{"formula": "Rb2K2OBr2", "sg": "I4/mmm", "xc": "HSE06", "volume of the unit cell (14 atoms) [Å³]": 475.9}
{"formula": "ordered Sn0.75Si0.25O2", "sg": "Immm", "xc": "r²SCAN", "volume of the conventional unit cell (24 atoms) [Å³]": 263.5}
{"formula": "CaBaSb", "sg": "P4/nmm", "xc": "HSE06", "unit cell volume (Z = 2) [Å³]": 224.1}
{"formula": "MgS", "sg": "P63mc", "xc": "r²SCAN", "conventional cell volume (12 atoms) [Å³]": 271.0}
{"formula": "Ta", "sg": "Im-3m", "xc": "r2SCAN, at 300 K with vibrations", "cell volume V [Å³]": 36.32, "number of atoms in the cell": 2}
{"formula": "Ir4Mn", "sg": "I4/m", "xc": "r²SCAN", "unit cell volume (10 atoms) [Å³]": 140.1}
{"formula": "Ta3Ni", "sg": "Pm-3n", "xc": "SevenNet-0 (machine-learned potential)", "unit cell volume (8 atoms) [Å³]": 132.3, "volume per atom [Å³]": 16.53}
{"formula": "diamond cubic Si", "xc": "PBEsol", "unit cell volume [Å³]": 160.6, "number of atoms in the cell": 8}
{"formula": "CoLa3O", "sg": "Pm-3m", "xc": "MACE-MPA-0 (machine-learned potential)", "unit cell volume [Å³]": 122.6, "number of atoms in the cell": 5}
{"formula": "CdKRbCsF5", "sg": "Imm2", "xc": "PBEsol", "volume of the conventional unit cell (Z = 2) [Å³]": 360.9}
{"formula": "GaCuSeTe", "sg": "Cc", "xc": "r²SCAN", "cell volume (16 atoms) [Å³]": 391.8}
{"formula": "Ga2InSe3", "sg": "Cm", "xc": "PET-OMat-S+D3(BJ) (machine-learned potential)", "unit cell volume [Å³]": 625.3, "number of formula units Z": 4}
{"formula": "AuLa3N", "sg": "Pnma", "xc": "r2SCAN+rVV10", "volume of the conventional unit cell [Å³]": 506.6, "number of formula units Z": 4}
{"formula": "LiNa2N9", "sg": "C2/m", "xc": "PBEsol", "unit cell volume [Å³]": 318.8, "number of formula units Z": 2}
{"formula": "UBaSi2O8", "sg": "Cmcm", "xc": "r²SCAN", "unit cell volume [Å³]": 715.7, "number of formula units Z": 4}
{"formula": "Bi2AlSbTe6", "sg": "Pm", "xc": "LDA", "unit cell volume (10 atoms) [Å³]": 309.4}